Calculated properties

Within r2SCAN, migration of the silicon interstitial in bulk 2H-MoS2 (doubly positive) (remark: this method missed its lab check) is found to have a barrier height for (0 0 1) in-plane migration of 1.31 eV.
Within r2SCAN, CdP4 (space group P21/c, no. 14) is found to have a hull distance of 0.0 meV atom⁻¹, an E_coh per atom of 3.06 eV atom⁻¹ and a volumetric mass density of 3.79 g/cc. In the lab, it shows a density of 3.9 g/cm³ (monoclinic).
Within HSE06, Ti2WGe2 (101) (space group P4/mbm, no. 127) (film thickness 12.3 Å) is found to have a vacuum work function of 4.02 eV.
GaSbS3 (space group Pnma, no. 62) was studied in r²SCAN+rVV10, where its hull distance equals 33 meV atom⁻¹, its E_coh per atom equals 3.55 eV atom⁻¹, its volumetric mass density equals 4.20 g/cc and its ΔH_f (incl. SOC) equals -0.529 eV atom⁻¹.
Within r²SCAN+U, NaU(SO4)2·H2O (space group P3221, no. 154) is found to have an energy separation to the next valence band of the same spin of 0.00 eV.
LaMg4Pd (space group Pmma, no. 51) was studied in r2SCAN (remark: metallic, and in good metals electrons carry most of the heat), where its K/G equals 2.13, its compressional wave velocity equals 4.44 km/s, its S-wave velocity V_S equals 2.39 km/s, its mean sound velocity v_m equals 2.67 km/s, its Debye characteristic temperature equals 276 K and its theoretical minimum κ_L equals 0.62 W/mK.
Within r²SCAN+rVV10 shifted to the HSE06 gap, Rb2Na2CeS4 (space group C2/m) is found to have a long-wavelength refractive index of 2.12, an optical permittivity ε_opt of 4.50, a refractive index at 589 nm of 2.36, a birefringence Δn at long wavelengths of 0.156, a birefringence at 589 nm of 0.317 and a direct-transition absorption onset at α = 1 × 10⁴ cm⁻¹ of 2.41 eV.
Within r2SCAN, La2RhZn3Ge4 (space group P-4m2, no. 115) is found to have a nearest-neighbour bond length d(Zn–Ge) of 2.48 angstrom, a nearest-neighbour bond length d(Rh–Ge) of 2.53 angstrom and a nearest-neighbour bond length d(La–Ge) of 3.32 angstrom.
Within HSE06+SOC, Ba2GaSnAs (space group P21/m, no. 11) is found to have a thermopower S (undoped, best-conducting direction, 300 K) of 246 μV K⁻¹, a thermopower S (undoped, best-conducting direction, 600 K) of 141 μV K⁻¹, a thermopower S (undoped, best-conducting direction, 900 K) of 97 μV K⁻¹, a zero-doping Seebeck coefficient at 300 K in the second most conductive principal direction of -208 μV K⁻¹, a zero-doping Seebeck coefficient at 600 K in the second most conductive principal direction of -124 μV K⁻¹ and a zero-doping Seebeck coefficient at 900 K in the second most conductive principal direction of -87 μV K⁻¹.
Within r²SCAN+U, KLiCeBr5 (space group C2/c, no. 15) is found to have a magnetic moment of 0.00 Bohr magnetons per atom.
Within r²SCANh, Ba8Pt8Te8SeO47 (space group P1) is found to have a ΔE_f of -1.52 eV atom⁻¹.
SrFe2Al9 (space group P6/mmm, no. 191) was studied in r2SCAN, where its magnon energy bandwidth equals 280 meV.
La5In3O (space group I4/mcm) was studied in r2SCAN, where its electric field gradient (EFG) V_zz at oxygen nuclei equals -0.28 ×10²¹ V/m², its quadrupole asymmetry parameter for oxygen equals 0.00, its magnitude of e²qQ/h at the O site equals 0.176 MHz and its highest ν_NQR(O) equals 0.053 MHz.
Within r²SCAN+rVV10, amorphous 36.8La2O3·27.9PbO·25HfO2·10.3Bi2O3 (remark: a learned potential made the glass) is found to have a specific mass of 7.49 g/cc.
Ba2SiSe2S2 (space group P21/m, no. 11) was studied in r²SCAN+rVV10, where its vibrational free energy at 50 K equals 32 meV atom⁻¹, its vibrational free energy at 100 K equals 26 meV atom⁻¹, its vibrational free energy at 200 K equals 3 meV atom⁻¹, its vibrational free energy at 298 K equals -31 meV atom⁻¹, its vibrational free energy at 600 K equals -177 meV atom⁻¹ and its vibrational free energy at 1000 K equals -428 meV atom⁻¹.
Within HSE06, Cs3Cr2H9 (space group P63/mmc, no. 194) is found to have a computed minimum direct band gap of 4.77 eV.
Mg2NbRh4In (space group P4/mmm, no. 123) was studied in r2SCAN, where its real permittivity ε′ at 633 nm equals 6.2 and its imaginary part of the relative permittivity at 633 nm equals 26.
Y3Sc3In2 (space group Pmmm, no. 47) was studied in r2SCAN, where its magnetic moment equals 0.46 Bohr magnetons per atom.
Sr2PdAg3Ga4 (space group P-4m2, no. 115) was studied in r2SCAN, where its 450 nm reflectance equals 66 %, its 550 nm reflectance equals 75 %, its 633 nm reflectance equals 77 % and its 650 nm reflectance equals 77 %.
Within r2SCAN, Ta6MoFe (space group I4/mmm, no. 139) (remark: metallic, and in good metals electrons carry most of the heat) is found to have a K/G of 2.52, a compressional wave velocity of 4.55 km/s, a S-wave velocity V_S of 2.32 km/s, a mean sound velocity v_m of 2.60 km/s, a Debye characteristic temperature of 302 K and a theoretical minimum κ_L of 0.78 W/mK.
YSc4Mg2 (space group Cmmm, no. 65) was studied in r2SCAN, where its orbital-resolved DOS at E_F for Y 4d (eV⁻¹ per Y atom) equals 0.87 and its orbital-resolved DOS at E_F for Sc 3d (eV⁻¹ per Sc atom) equals 0.92.
the a-HfO2–Tc interface was studied in r2SCAN (remark: a learned potential made the glass), where its metal work function after separation from the dielectric equals 4.23 eV and its unrelaxed W_ad equals 2.63 J/m2.
Hf2TiAg (space group P4/mmm, no. 123) was studied in r2SCAN, where its average Bader volume per Hf atom equals 20.8 Å^3, its average Bader volume per Ti atom equals 14.1 Å^3 and its average Bader volume per Ag atom equals 22.4 Å^3.
F on N's site in Ba3NF3 (space group P21/m) (in equilibrium with the phases into which the crystal would decompose) was studied in r²SCAN with HSE06 band edges (remark: further charges may be stable), where its formation energy with the Fermi level at midgap equals 0.03 eV.